First-principles data

Crystal	Symmetry	Functional	Result
Ta3Ir	No. 223	r²SCAN	second-order elastic constant C11 525 GPa; second-order elastic constant C12 127 GPa; second-order elastic constant C44 105 GPa
TaGa2Al	No. 139	r²SCAN	second-order elastic constant C11 269 GPa; second-order elastic constant C12 92.3 GPa; second-order elastic constant C13 67.8 GPa; second-order elastic constant C33 279 GPa; second-order elastic constant C44 95.2 GPa; second-order elastic constant C66 123 GPa
Sr2P3	P21/c	r2SCAN+rVV10	second-order elastic constant C46 0.5 GPa
Mo2Zn9Al3	No. 164	r²SCAN	second-order elastic constant C11 203 GPa; second-order elastic constant C12 82.4 GPa; second-order elastic constant C13 54.9 GPa; second-order elastic constant C33 229 GPa; second-order elastic constant C44 49.9 GPa; second-order elastic constant C14 1.2 GPa
TiPdPt	No. 62	r²SCAN	second-order elastic constant C44 42.5 GPa; second-order elastic constant C55 47.0 GPa; second-order elastic constant C66 70.0 GPa
Na3LaBi2S6	C2/m	r²SCAN	second-order elastic constant C46 4.7 GPa
Ca2TaWN5	Cmc21	r²SCAN	second-order elastic constant C11 273 GPa; second-order elastic constant C12 16.9 GPa; second-order elastic constant C13 30.6 GPa; second-order elastic constant C22 57.1 GPa; second-order elastic constant C23 57.2 GPa; second-order elastic constant C33 128 GPa
BaEr2Si3O10	P21/m	r²SCAN	second-order elastic constant C11 169 GPa; second-order elastic constant C12 74.7 GPa; second-order elastic constant C13 76.8 GPa; second-order elastic constant C22 144 GPa; second-order elastic constant C23 61.9 GPa; second-order elastic constant C33 236 GPa
Ba3(VO)2(PO4)4	P-1	r²SCAN	second-order elastic constant C44 31.7 GPa; second-order elastic constant C55 34.6 GPa; second-order elastic constant C66 39.2 GPa; second-order elastic constant C14 -1.9 GPa; second-order elastic constant C15 2.3 GPa; second-order elastic constant C16 -14.7 GPa
C2H3CuN4S	No. 14	r2SCAN+rVV10	second-order elastic constant C44 15.7 GPa; second-order elastic constant C55 12.9 GPa; second-order elastic constant C66 11.2 GPa; second-order elastic constant C15 -1.4 GPa; second-order elastic constant C25 -2.7 GPa; second-order elastic constant C35 -9.9 GPa
MgTaPd6	No. 123	r²SCAN	second-order elastic constant C11 241 GPa; second-order elastic constant C12 151 GPa; second-order elastic constant C13 139 GPa; second-order elastic constant C33 224 GPa; second-order elastic constant C44 102 GPa; second-order elastic constant C66 106 GPa
C4H4Mn3O10P2	P-1	r2SCAN+U+rVV10	second-order elastic constant C24 -9.7 GPa; second-order elastic constant C25 2.8 GPa; second-order elastic constant C26 -3.4 GPa; second-order elastic constant C34 -13.2 GPa; second-order elastic constant C35 1.5 GPa; second-order elastic constant C36 1.2 GPa
C14H26NiO6	No. 2	r2SCAN+rVV10	second-order elastic constant C24 -1.9 GPa; second-order elastic constant C25 -1.3 GPa; second-order elastic constant C26 1.3 GPa; second-order elastic constant C34 0.7 GPa; second-order elastic constant C35 2.5 GPa; second-order elastic constant C36 -1.4 GPa
Ba4SnTe5	No. 79	r2SCAN+rVV10	second-order elastic constant C11 72.7 GPa; second-order elastic constant C12 17.1 GPa; second-order elastic constant C13 8.0 GPa; second-order elastic constant C33 73.6 GPa; second-order elastic constant C44 9.6 GPa; second-order elastic constant C66 20.3 GPa
Ba4Cu2O7	No. 14	r²SCAN	second-order elastic constant C44 46.9 GPa; second-order elastic constant C55 43.8 GPa; second-order elastic constant C66 37.6 GPa; second-order elastic constant C15 12.1 GPa; second-order elastic constant C25 2.6 GPa; second-order elastic constant C35 -1.9 GPa
Bi2CuIrO8	No. 65	r²SCAN	second-order elastic constant C44 26.7 GPa; second-order elastic constant C55 88.5 GPa; second-order elastic constant C66 30.4 GPa
CuMn5(PO4)4	No. 4	r2SCAN+U	second-order elastic constant C44 46.7 GPa; second-order elastic constant C55 45.5 GPa; second-order elastic constant C66 31.5 GPa; second-order elastic constant C15 -4.7 GPa; second-order elastic constant C25 2.7 GPa; second-order elastic constant C35 -3.5 GPa
Sr6NiIr	No. 12	r2SCAN+rVV10	second-order elastic constant C11 40.5 GPa; second-order elastic constant C12 8.3 GPa; second-order elastic constant C13 13.4 GPa; second-order elastic constant C22 26.0 GPa; second-order elastic constant C23 8.7 GPa; second-order elastic constant C33 37.5 GPa
Sr3ZnPtO6	No. 167	r²SCAN	second-order elastic constant C11 203 GPa; second-order elastic constant C12 81.8 GPa; second-order elastic constant C13 69.4 GPa; second-order elastic constant C33 246 GPa; second-order elastic constant C44 50.6 GPa; second-order elastic constant C14 1.9 GPa
Co2Ni	No. 63	r²SCAN	second-order elastic constant C44 112 GPa; second-order elastic constant C55 94.2 GPa; second-order elastic constant C66 80.6 GPa
β-SiBr4	-	r2SCAN+rVV10	second-order elastic constant C11 14.8 GPa; second-order elastic constant C12 5.3 GPa; second-order elastic constant C13 3.6 GPa; second-order elastic constant C22 15.0 GPa; second-order elastic constant C23 5.1 GPa; second-order elastic constant C33 14.6 GPa
Hf2V2C3	C2/m	r²SCAN	second-order elastic constant C44 157 GPa; second-order elastic constant C55 132 GPa; second-order elastic constant C66 193 GPa; second-order elastic constant C15 40.4 GPa; second-order elastic constant C25 -20.8 GPa; second-order elastic constant C35 19.0 GPa
monoclinic K2TeBr6	No. 14	r2SCAN+rVV10	second-order elastic constant C44 9.7 GPa; second-order elastic constant C55 8.4 GPa; second-order elastic constant C66 5.2 GPa; second-order elastic constant C15 1.2 GPa; second-order elastic constant C25 -0.1 GPa; second-order elastic constant C35 -1.5 GPa
SrAg2SnSe2S2	No. 5	r2SCAN+rVV10	second-order elastic constant C11 59.2 GPa; second-order elastic constant C12 39.0 GPa; second-order elastic constant C13 25.6 GPa; second-order elastic constant C22 97.0 GPa; second-order elastic constant C23 33.5 GPa; second-order elastic constant C33 51.6 GPa